First-principles data

* TlAlF4 [C2/c]: hybrid DFT (HSE06) calculated least direct gap 5.60 eV